DFT results

1. CaVO2 (R-3m), temperature: 300, mass of: Ca, mass: 50.9: Boltzmann equation in r²SCAN+U, with Ca's mass set to 50.9 (remark: without scattering by spins) κ_lat,b(300 K) from r²SCAN+U BTE calculations with the mass of one atomic species changed 28.91 W/m-K, phonon thermal conductivity in the c direction at 300 K from the BTE with r2SCAN+U force constants and an artificial mass for one element 26.64 W/m-K